Computed values

DFT (r2SCAN) gives orthorhombic YCu$_{5}$Ga$_{2}$ (space group Immm) a reflectance at 450 nm of 46 %, a reflectance at 550 nm of 66 %, a reflectance at 633 nm of 78 % and a reflectance at 650 nm of 79 %. DFT (r2SCAN) predicts that hexagonal Y$_{3}$Ir$_{2}$PdIn$_{3}$ (space group P-62m) has a reflectance at 450 nm of 50 %, a reflectance at 550 nm of 50 %, a reflectance at 633 nm of 46 % and a reflectance at 650 nm of 46 %. DFT (r2SCAN) gives tetragonal LaAu$_{2}$GaSi (space group P4/nmm) a reflectance at 450 nm of 49 %, a reflectance at 550 nm of 50 %, a reflectance at 633 nm of 48 % and a reflectance at 650 nm of 48 %. DFT (r2SCAN) predicts that orthorhombic La$_{2}$Mg$_{4}$PdAg (space group Amm2) has a reflectance at 450 nm of 64 %, a reflectance at 550 nm of 65 %, a reflectance at 633 nm of 66 % and a reflectance at 650 nm of 66 %. DFT (r2SCAN) gives monoclinic Zr$_{3}$Ni$_{2}$Si$_{4}$ (space group C2/m) a reflectance at 450 nm of 46 %, a reflectance at 550 nm of 49 %, a reflectance at 633 nm of 52 % and a reflectance at 650 nm of 51 %. r2SCAN+U+rVV10 predicts that tetragonal Rb$_{2}$AgCuBr$_{4}$Cl$_{2}$ (space group I4/mmm) has a reflectance at 450 nm of 6 %, a reflectance at 550 nm of 14 %, a reflectance at 633 nm of 16 % and a reflectance at 650 nm of 20 %. DFT (r2SCAN) predicts that tetragonal Ta$_{3}$ReRu (space group P4/mmm) has a reflectance at 450 nm of 55 %, a reflectance at 550 nm of 55 %, a reflectance at 633 nm of 58 % and a reflectance at 650 nm of 58 %. DFT (r2SCAN) gives tetragonal SrPt$_{4}$Ge$_{2}$ (space group P4$_{2}$/mnm) a reflectance at 450 nm of 50 %, a reflectance at 550 nm of 59 %, a reflectance at 633 nm of 58 % and a reflectance at 650 nm of 58 %. DFT (r2SCAN) gives tetragonal YMnCuGe$_{2}$ (space group I-4m2) a reflectance at 450 nm of 43 %, a reflectance at 550 nm of 46 %, a reflectance at 633 nm of 48 % and a reflectance at 650 nm of 49 %. DFT (r2SCAN) gives monoclinic La$_{5}$Rh$_{2}$Au$_{5}$ (space group C2/m) a reflectance at 450 nm of 48 %, a reflectance at 550 nm of 51 %, a reflectance at 633 nm of 51 % and a reflectance at 650 nm of 51 %. DFT (r2SCAN) predicts that rhombohedral La$_{2}$Au$_{17}$ (space group R-3m) has a reflectance at 450 nm of 48 %, a reflectance at 550 nm of 53 %, a reflectance at 633 nm of 64 % and a reflectance at 650 nm of 65 %. DFT (r2SCAN) gives tetragonal ScIn$_{4}$ (space group I4/m) a reflectance at 450 nm of 72 %, a reflectance at 550 nm of 70 %, a reflectance at 633 nm of 68 % and a reflectance at 650 nm of 68 %.